| Compound | Symmetry | Method | Result |
|---|---|---|---|
| Hf3TiW4As8 | Cm | DFT (r2SCAN) | unit-cell volume (32 atoms) 566.6 Å³ |
| GaAl₃O₆ | #4 | DFT (r2SCAN) | unit-cell volume 171.4 Å³; number of formula units Z 2 |
| GeSi3O8 | C2/m | AM05 | unit-cell volume 199.5 Å³; number of formula units Z 2 |
| orthorhombic uranium | - | hybrid DFT (HSE06) | unit-cell volume 76.85 Å³; number of atoms in the cell 4 |
| TeSe | P4/mmm | LAK | unit-cell volume 57.10 Å³; number of formula units Z 1; volume per atom 28.55 Å³ |
| SrHfSb₂Se₂ | #99 | PET-OMat-S (machine-learned potential) | unit-cell volume (6 atoms) 157.6 Å³ |
| ZrNi₃Si₂ | #191 | DFT (PBEsol) | unit-cell volume (6 atoms) 76.53 Å³; volume per atom 12.75 Å³ |
| ScZrIn | #107 | DFT (PBEsol) | unit-cell volume (Z = 2) 132.7 Å³ |
| palladium(II) selenide (PdSe) | #194 | DFT (r2SCAN) | unit-cell volume (Z = 2) 73.56 Å³; volume per atom 18.39 Å³ |
| YbMgSc2O5 | Cmcm | DFT (PBE) | unit-cell volume 418.7 Å³; number of formula units Z 4; volume per atom 11.63 Å³ |
| Ag₄SrP₂ | #166 | HISS | unit-cell volume (hexagonal axes, 21 atoms) 418.4 Å³; volume per atom 19.92 Å³ |
| Ti₇Al | #187 | DFT (r2SCAN) | unit-cell volume (8 atoms) 136.0 Å³ |
| TiAl2Ge | I4/mmm | DFT (r2SCAN) | unit-cell volume (Z = 2) 123.9 Å³; volume per atom 15.49 Å³ |
| BaYLiSSe₂ | #63 | DFT (PBEsol) | unit-cell volume 587.4 Å³; number of atoms in the cell 24 |
| K₂Pb₂O₃ | #199 | r²SCAN+rVV10 | unit-cell volume (Z = 4) 582.1 Å³; volume per atom 20.79 Å³ |
| BaNi₂HfO₆ | #8 | r²SCAN+U | unit-cell volume 1944 Å³; number of formula units Z 16; volume per atom 12.15 Å³ |
| PNO | #9 | DFT (PBEsol) | unit-cell volume 152.6 Å³; number of formula units Z 4 |
| CsGaAsH | P3m1 | MS1 | unit-cell volume 101.0 Å³; number of atoms in the cell 4; volume per atom 25.24 Å³ |
| Al₂VO₄ | #65 | r²SCAN+U | unit-cell volume (Z = 2) 129.2 Å³; volume per atom 9.230 Å³ |
| InAlSe₂Te | #8 | rVV10 | unit-cell volume 272.0 Å³; number of formula units Z 2 |
| InGa₃AlBP₆ | #1 | DFT (r2SCAN) | unit-cell volume 232.9 Å³; number of formula units Z 1; volume per atom 19.40 Å³ |
| CsAuH3 | I4/mmm | PET-MAD-S 1.6 (machine-learned potential) | unit-cell volume 365.4 Å³; number of formula units Z 4 |
| Y₃TiSn₂N₂ | #156 | DFT (PBEsol) | unit-cell volume 147.8 Å³; number of atoms in the cell 8 |
| PtGeSb | #14 | DFT (PBEsol) | unit-cell volume (Z = 4) 242.9 Å³ |